{"compound": "La3W2N6", "space_group": "I4/mmm", "method": "DFT (r2SCAN)", "cell volume V (22 atoms) [Å³]": 320.8, "volume per atom [Å³]": 14.58}
{"compound": "TaVCo3Cu", "space_group": "R3m", "method": "PET-OMat-S (machine-learned potential)", "cell volume V (hexagonal axes, 18 atoms) [Å³]": 222.5}
{"compound": "Ca2PtPd", "space_group": "Fm-3m", "method": "DFT-LDA", "cell volume V (Z = 4) [Å³]": 315.1}
{"compound": "In4Si3GeO14", "space_group": "R-3m", "method": "MACE-MPA-0 (machine-learned potential)", "cell volume V (hexagonal axes) [Å³]": 669.5, "number of formula units Z": 3}
{"compound": "TiNb4", "space_group": "I4/m", "method": "DFT (r2SCAN)", "cell volume V [Å³]": 178.0, "number of atoms in the cell": 10, "volume per atom [Å³]": 17.80}
{"compound": "Mg3Hg3S4Te2", "space_group": "P3m1", "method": "r²SCAN+SOC", "cell volume V [Å³]": 330.6, "number of atoms in the cell": 12}
{"compound": "PdNi2Al", "space_group": "P4/mmm", "method": "hybrid DFT (HSE06)", "cell volume V (Z = 1) [Å³]": 50.88, "volume per atom [Å³]": 12.72}
{"compound": "Li7NbO6", "space_group": "R3", "method": "PET-OMat-S (machine-learned potential)", "cell volume V (hexagonal axes) [Å³]": 398.4, "number of atoms in the cell": 42}